DFT results

r2SCAN gives Ba$_{2}$AgB$_{2}$O$_{6}$ (C2/m) an EFG V$_{zz}$ (B) of 2.65 ×10²¹ V/m², an asymmetry parameter of the electric field gradient at B of 0.28, a magnitude of the B quadrupole coupling constant of 2.60 MHz and a highest nuclear quadrupole resonance frequency of boron of 1.32 MHz.

r2SCAN predicts that MgSc$_{2}$ (I4/mmm) has an EFG V$_{zz}$ (Sc) of 0.47 ×10²¹ V/m², an asymmetry parameter of the electric field gradient at Sc of 0.00, a magnitude of the Sc quadrupole coupling constant of 2.51 MHz, a highest nuclear quadrupole resonance frequency of scandium of 0.539 MHz, an EFG V$_{zz}$ (Mg) of -0.44 ×10²¹ V/m² and an asymmetry parameter of the electric field gradient at Mg of 0.00.